Computed values

filled skutterudite CeFe4P12 (space group Im-3), electrons
functional: r²SCAN + SOC
remark: The undoped crystal's own electrons and holes change the coefficient by 10 μV/K or more up to 10¹⁸ per cm³ at 300 K, up to 10²⁰ at 600 K and up to 10²¹ at 900 K, and the second set's often at heavier doping and lower temperature too. Those values, of which some even have their sign reversed, hang on the gap, and on giving electrons and holes the same relaxation time. r2SCAN usually makes a gap too narrow; The electrons are so heavy that they may hop rather than move in bands, which the calculation assumes
Seebeck coefficient at 600 K and a carrier concentration of 1e+18 cm⁻³: 431 μV/K
Seebeck coefficient at 600 K and a carrier concentration of 1e+19 cm⁻³: 452 μV/K
Seebeck coefficient at 600 K and a carrier concentration of 1e+20 cm⁻³: -91 μV/K
Seebeck coefficient at 600 K and a carrier concentration of 1e+21 cm⁻³: -257 μV/K

monoclinic Ga$_2$O$_3$, Sb$_\text{Ga}$ center, site 4i at 0.34 0 0.19, in the growth that favours it most
functional: r²SCAN with HSE06 band edges
defect formation energy with E$_F$ halfway between the VBM and CBM: -0.63 eV

Bi$_2$Hf$_6$Pd (space group P-62m, #189)
functional: r2SCAN
calculated band gap with SOC: 0.00 eV

silver thiophosphate (010) (Pmn2$_1$) covered by hafnium diselenide (0001) (P-3m1)
functional: r²SCAN+rVV10
ideal work of separation (W$_{sep}$): 0.282 J m-2
shortest film–substrate distance: 3.38 Å
interfacial dipole energy: -0.273 eV

MoNbW$_5$ (space group Fmm2, #42), +1.5% biaxial strain in the (001) plane
functional: r2SCAN
maximum first-shell W–neighbour separation r$_{max}$: 3.241 Å
lattice strain Δd/d$_0$ of the (001) planes: -1.255 %

krieselite (Al$_2$F$_2$GeO$_4$), S$_\text{F}$ center, in the growth that favours it most
functional: r²SCAN with HSE06 band edges
remark: further charges may be stable
defect formation energy at the valence band maximum (q = +3): -1.65 eV
defect formation energy at the valence band maximum (q = +1): 1.47 eV
defect formation energy at the valence band maximum (q = 0): 3.73 eV
defect formation energy at the valence band maximum (q = -1): 7.65 eV

TaNb6Bi (space group Pm-3)
functional: r2SCAN
color coordinate L*: 81
color coordinate a*: 1
CIELAB b*: 1
chroma (C*$_{ab}$): 2

Cr$_3$NaO$_8$(112) slab (space group C2/m, #12), top layer O, then O, from the bulk band edges
functional: HSE06
CBM depth below vacuum: 5.22 eV

NiRh$_2$V (space group P4/mmm, #123)
functional: r2SCAN
magnetic moment: 0.17 μB/atom

Bi$_2$Pd$_9$Zn (space group P4/mmm, #123)
functional: r2SCAN
compression modulus: 151 GPa

WRh2Pd4 (space group C2/m)
functional: r2SCAN
electronic DOS at the Fermi energy: 0.69 per eV per atom

Am$_2$O$_6$TiV (space group C2/m, #12)
functional: r²SCAN+U
Am spin moment magnitude (with SOC): 5.57 μB
V spin moment magnitude (with SOC): 1.59 μB

MgCoS2 (space group Pmn21)
functional: r²SCAN+rVV10
magnetic moment: 0.00 μB/atom

Ca$_3$Nb$_2$O$_8$ (space group C2/m, #12)
functional: PET-OMat-S+D3(BJ) (machine-learned potential)
volume per atom: 14.7 Å³ per atom

astrakhanite-type Na$_2$Cd(SO$_4$)$_2$·4H$_2$O
functional: r2SCAN
2p orbital population per O atom (occupied states): 5.0
oxygen 2p band centre (filled states only, valence band top at zero): -2.96 eV

Sc3Ga5O12 (space group Ia-3d), Mn on Sc's site, in the growth that favours it most
functional: r²SCAN with HSE06 band edges
remark: further charges may be stable
defect formation energy at the valence band maximum (q = +1): -0.32 eV
defect formation energy at the valence band maximum (q = -1): 3.54 eV

CoO$_6$RuSr(11-20) slab (space group P312, #149), top layer 2 O, then O
functional: r²SCAN+U
mean of the two principal surface stresses (tension positive): 0.8 N/m

Br$_6$Ge$_2$Sr (space group P2$_1$/c, #14)
functional: HSE06
calculated smallest valence-to-conduction band separation at the same k-point: 3.79 eV
calculated band gap with SOC: 3.60 eV

MgO$_{20}$V$_8$ (space group Pm, #6)
functional: PBEsol+DMFT at 600 K, paramagnetic
remark: probably too wide
paramagnetic DMFT band gap: 0.4 eV

Pb2SnO4 (space group P42/mbc)
functional: r2SCAN
r2SCAN high-frequency relative permittivity: 4.91

Al$_4$As$_4$SZn (space group R3m, #160), -1.2% biaxial strain in the (0001) plane
functional: MS2
average electron effective mass: 0.34 m₀

Ge$_4$NbNi$_4$W$_3$ (space group Pm, #6)
functional: HSE06
volume per atom: 13.5 Å³ per atom

ZnAl2 (space group Pnma)
functional: r2SCAN
ΔH$_f$: 0.04 eV per atom

ZrTiRh2Bi2 (space group Pm)
functional: r²SCAN shifted to the HSE06 gap
refractive index in the long-wavelength limit: 4.22
electronic contribution to the dielectric constant: 17.8
index of refraction at 589 nm: 6.24
Δn (long-wavelength limit): 0.009
birefringence at 589 nm: 0.041
direct absorption edge (α = 1 μm⁻¹): 1.72 eV

AuGaNi (space group C2/m, #12)
functional: r2SCAN
3d-projected local density of states at the Fermi level per eV per nickel atom: 0.43
5d-projected local density of states at the Fermi level per eV per gold atom: 0.083
4s-projected local density of states at the Fermi level per eV per gallium atom: 0.086
4p-projected local density of states at the Fermi level per eV per gallium atom: 0.26

C$_7$H$_6$FNO (space group P2$_1$/c, #14)
functional: r²SCAN+rVV10
single-crystal elastic constant C44: 8.0 GPa
single-crystal elastic constant C55: 4.2 GPa
single-crystal elastic constant C66: 8.0 GPa
single-crystal elastic constant C15: 0.4 GPa
single-crystal elastic constant C25: 4.7 GPa
single-crystal elastic constant C35: 3.2 GPa

BiCaEu (space group I4/mmm, #139)
functional: r²SCAN+rVV10
volume per atom: 33.9 Å³ per atom

BiHf$_2$Ir$_2$Sb (space group Pm, #6), 193Ir Mössbauer effect
functional: r2SCAN
average isomer shift relative to Ir metal: 0.39 mm/s

FrGaO$_8$Se$_2$ (space group C2/m, #12)
functional: r2SCAN
effective mass of holes in the b direction: 1.6 m₀
hole effective mass along a: 9.3 m₀

BaCuO$_4$ (space group P-1, #2)
functional: MS0
remark: doubtful
average electron effective mass: 2.04 m₀

Mn$_5$TaV$_4$ (space group P4/mmm, #123)
functional: r2SCAN
Bader partial charge averaged over Ta sites: 0.31 e
Bader partial charge averaged over V sites: 0.59 e
Bader partial charge averaged over Mn sites: -0.53 e

Ba$_2$Ge$_3$InPd$_4$ (space group P-4m2, #115)
functional: r2SCAN
single-crystal elastic constant C11: 117 GPa
single-crystal elastic constant C12: 50.9 GPa
single-crystal elastic constant C13: 71.1 GPa
single-crystal elastic constant C33: 95.5 GPa
single-crystal elastic constant C44: 31.8 GPa
single-crystal elastic constant C66: 12.1 GPa